## baddeleyite-type TiO2
r2SCAN, harmonic, at constant volume results
harmonic heat capacity C_V at 298 K (r2SCAN): 53.4 J/(mol K)
expt.: TiO2 (rutile, P42/mnm): heat capacity = 55.1 J/(mol K)

## Ba1 Bi1 La1 S3 Se1 (Pnma)
a learned potential, harmonic, at constant volume, on a structure that the potential relaxed and DFT didn't results
harmonic heat capacity at 298 K by a learned potential: 165.9 J/(mol K)

## bcc Mo
PET-OMAD-S (machine-learned potential) results
directionally averaged linear coefficient of thermal expansion (CTE) at 300 K: 5.488 10⁻⁶/K
mode-averaged Grüneisen parameter at T = 300 K: 1.690
C_p at 300 K: 23.45 J/(mol K)
entropy at 298.15 K: 29.04 J/(mol K)
expt.: linear thermal expansion coefficient = 4.9 10⁻⁶/K (fiber), Grüneisen parameter = 1.57 (bcc), heat capacity = 23.7 J/(mol K) (298 K), standard entropy = 28.66 J/(mol K) (bcc, 298.15 K)

## Cd1 P1 Rb1 (P-6m2), element: Rb
PBEsol, harmonic results
PBEsol first phonon gap edge ratio (upper/lower, 1 if gapless): 1.92
harmonic ZPVE at the GGA-PBEsol level: 23.8 meV atom⁻¹
harmonic lattice entropy at 298 K from PBEsol phonons: 129.9 J/(mol K)
Rb-projected mean phonon frequency from PBEsol: 69 cm^-1
PBEsol average force constant of rubidium: 25 N/m
single-axis r.m.s. vibration amplitude of rubidium at 0 K calculated with the PBEsol functional: 0.0555 Å

## BaSrPb (Pnma)
a learned potential, quasi-harmonic to first order, at constant pressure, on a structure that the potential relaxed and DFT didn't results
heat capacity at constant pressure at 300 K by a learned potential: 75.6 J/(mol K)

## Bi2 Pb1 Po2 Te2 (R-3m)
PET-MAD, harmonic, at constant volume, on a structure that the potential relaxed and DFT didn't results
harmonic heat capacity at 298 K by a learned potential: 172.9 J/(mol K)

## D022 NbAl3
PBEsol results
entropy at 298.15 K: 88.92 J/(mol K)

## B4 Lu1 V1 (Cmmm)
PET-OMat, by thermodynamic integration results
melting temperature from a universal interatomic potential: 2586 K
uMLIP-predicted latent heat of melting: 321.0 kJ/mol
ΔV_fus/V from a universal MLIP: 15.4 %

## Mg5 Na1 (P-62m)
PET-OMAD-S (machine-learned potential) results
directionally averaged linear coefficient of thermal expansion (CTE) at 300 K: 25.58 10⁻⁶/K
mode-averaged Grüneisen parameter at T = 300 K: 1.332
C_p at 300 K: 146.46 J/(mol K)
entropy at 298.15 K: 199.86 J/(mol K)

## antifluorite Li2S (Fm-3m)
PBEsol results
directionally averaged linear coefficient of thermal expansion (CTE) at 300 K: 21.73 10⁻⁶/K
mode-averaged Grüneisen parameter at T = 300 K: 1.213
C_p at 300 K: 63.78 J/(mol K)
entropy at 298.15 K: 58.86 J/(mol K)
expt.: standard entropy = 60.7 J/(mol K) (cubic, 298 K)

## Na2 Pd2 Sn1 (P-3m1)
PBEsol, harmonic results
PBEsol first phonon gap edge ratio (upper/lower, 1 if gapless): 1
harmonic ZPVE at the GGA-PBEsol level: 23.4 meV atom⁻¹
harmonic lattice entropy at 298 K from PBEsol phonons: 206.5 J/(mol K)
constant-volume heat capacity at 298 K (PBEsol, harmonic approximation): 120.5 J/(mol K)

## Ag1 Al3 (P4/mmm)
PBEsol results
entropy at 298.15 K: 127.00 J/(mol K)